crystal & space group & case & method & remark & E_CBM − E_CBM(GaAs) at the HSE06 level [eV] & hole barrier height Φh from GaAs (HSE06) [eV] & lowest carrier injection barrier from GaAs calculated with the HSE06 hybrid functional [eV] \\
\hline
Zr3SiO8 & I-42m & (112) surface, against: GaAs & band alignment (HSE06, as a correction to r2SCAN) & from the mean of two faces 1.0 eV apart & 0.96 & 3.34 & 0.96 \\